Task: estimate the DFT (r2SCAN) result for BaInMg2Sn (space group P4/nmm, no. 129).
Answer: energy above the convex hull 0.0 meV/atom, cohesive energy 2.74 eV per atom, density of states at the Fermi level 0.31 per eV per atom, unenhanced Sommerfeld coefficient γ 3.70 mJ/(mol K²), crystal density 4.76 g cm⁻³ and ΔH_f (incl. SOC) -0.521 eV per atom

Q: What does DFT (r2SCAN) give for HfPd6Au2 (space group P42/mnm)?
A: The energy above the convex hull is 0.0 meV/atom, the cohesive energy is 4.67 eV per atom, the density of states at the Fermi level is 0.37 per eV per atom, the unenhanced Sommerfeld coefficient γ is 7.83 mJ/(mol K²), the crystal density is 14.08 g cm⁻³ and the ΔH_f (incl. SOC) is -0.479 eV per atom.

Q: What does PBEsol+DMFT give for CoS2Ti3Zr3 (space group P-62m, no. 189)?
A: The γ_el is 17.145 mJ/(mol K²).

Q: What does DFT (r2SCAN) give for Al8IrSc2 (space group P4/mmm, no. 123)?
A: The energy above the convex hull is 7 meV/atom, the cohesive energy is 4.60 eV per atom, the density of states at the Fermi level is 0.30 per eV per atom, the unenhanced Sommerfeld coefficient γ is 7.7 mJ/(mol K²), the crystal density is 4.40 g cm⁻³ and the ΔH_f (incl. SOC) is -0.607 eV per atom.

Task: estimate the DFT (r2SCAN) result for La5Mg4In (space group P4/mmm).
Answer: energy above the convex hull 21 meV/atom, cohesive energy 3.12 eV per atom, density of states at the Fermi level 1.04 per eV per atom, unenhanced Sommerfeld coefficient γ 24.6 mJ/(mol K²) and crystal density 4.78 g cm⁻³

Task: estimate the DFT (r2SCAN) result for Ca2Ge3Pt4Si (space group P-4m2, no. 115).
Answer: energy above the convex hull 21 meV/atom, cohesive energy 5.19 eV per atom, density of states at the Fermi level 0.41 per eV per atom, unenhanced Sommerfeld coefficient γ 9.6 mJ/(mol K²), crystal density 9.97 g cm⁻³ and ΔH_f (incl. SOC) -0.853 eV per atom

Q: What does DFT-PBEsol give for Rh3Ru (space group Pmmm, no. 47)?
A: The lowest optical phonon frequency at Γ (imaginary shown as negative) is 153.4 cm-1, the linear CTE α_avg (300 K) is 7.443 ppm/K, the Grüneisen γ(300 K) is 2.316, the molar heat capacity at constant pressure and 300 K is 98.20 J/(mol K) and the standard entropy at 298.15 K is 121.56 J/(mol K).

Q: What does PET-OMAD-S (machine-learned potential) give for AgAl2CuTe4 (space group I-4, no. 82)?
A: The linear CTE α_avg (300 K) is 6.758 ppm/K, the Grüneisen γ(300 K) is 0.763, the molar heat capacity at constant pressure and 300 K is 189.20 J/(mol K) and the standard entropy at 298.15 K is 320.56 J/(mol K).

Task: estimate the DFT (r2SCAN) result for LaTiIr2Al (space group I-4m2).
Answer: energy above the convex hull 0.0 meV/atom, cohesive energy 6.23 eV per atom, density of states at the Fermi level 0.71 per eV per atom, unenhanced Sommerfeld coefficient γ 8.45 mJ/(mol K²), crystal density 10.25 g cm⁻³ and ΔH_f (incl. SOC) -0.933 eV per atom

Task: estimate the DFT (r2SCAN) result for Ca6N2Se3 (space group R-3c, no. 167).
Answer: C_v(50 K) 66 J/(mol K), C_v(100 K) 151 J/(mol K), C_v(200 K) 223 J/(mol K), C_v(298 K) 248 J/(mol K), C_v(600 K) 267 J/(mol K) and C_v(1000 K) 272 J/(mol K)

Q: What does DFT (r2SCAN) give for B2La2N2RhRu (space group P-4m2, no. 115)?
A: The energy above the convex hull is 15 meV/atom, the cohesive energy is 6.32 eV per atom, the density of states at the Fermi level is 0.29 per eV per atom, the unenhanced Sommerfeld coefficient γ is 5.52 mJ/(mol K²) and the crystal density is 7.86 g cm⁻³.

Q: What does PBEsol+DMFT give for AgHgLa4Ni8Sb6 (space group I-42m, no. 121)?
A: The γ_el is 25.18 mJ/(mol K²).